NbN2F5 (Imm2, no. 44) was studied in r2SCAN+rVV10, where its m_h* (∥ b) equals 19 m_0 and its effective mass of holes in the a direction equals 23 m_0.
Ba3Ga2Bi4 (C2/c, no. 15) was studied in r2SCAN+rVV10, where its effective hole mass along a direction tilted 19° from the normal to the a–b plane equals 0.088 m_0, its m_h at 19° to [100] equals 0.44 m_0 and its m_h* (∥ b) equals 0.63 m_0.
Ba4BiInO8 (Cmmm, no. 65) was studied in DFT (r2SCAN), where its effective mass of holes in the a direction equals 1.7 m_0, its hole effective mass along c equals 1.7 m_0 and its m_h* (∥ b) equals 8.1 m_0.
Within r2SCAN+U, α-NaFeO2 (R-3m) is found to have an effective mass of holes in the a–b plane of 2.1 m_0.